Simulation summary

Calculations on MgNiS2 (space group P-4m2) with rVV10 yield a conventional cell volume (Z = 1) of 76.82 Å³ and a volume per atom of 19.20 Å³.

Calculations on K2Se2 (space group Cmce) with r²SCAN+rVV10 yield a conventional cell volume of 524.0 Å³ and a number of formula units Z of 4.

With DFT (PBEsol), we obtain for Ba2Mg2SSe3 (space group Pmm2) a conventional cell volume of 216.3 Å³ and a number of formula units Z of 1.

Calculations on hexagonal FeGe with MACE-MPA-0 (machine-learned potential) yield a conventional cell volume of 85.16 Å³ and a number of atoms in the cell of 6.